DFT results

## FeRh18Zn10B8 in P4/mbm
r2SCAN results
log-log slope of magnetic moment versus volume: 0.47
K: 216 GPa

## GdReB4 in #55
r2SCAN results
log-log slope of magnetic moment versus volume: 0.05
K: 233 GPa

## Co4CuAl5 in #123
r2SCAN results
log-log slope of magnetic moment versus volume: 3.96
K: 166 GPa

## Ca3LaMn2Ir2O12 in #1
r²SCAN+U results
log-log slope of magnetic moment versus volume: 1.79
K: 130 GPa

## NbVMn4 in F-43m
r2SCAN results
log-log slope of magnetic moment versus volume: 2.07
K: 95.7 GPa

## YScMn2Si2C in #8
r2SCAN results
log-log slope of magnetic moment versus volume: 1.92
K: 105 GPa

## V5NiRh4 in #47
r2SCAN results
log-log slope of magnetic moment versus volume: 5.84
K: 222 GPa

## La2Co4InGe3 in #115
r2SCAN results
log-log slope of magnetic moment versus volume: 1.68
K: 86.2 GPa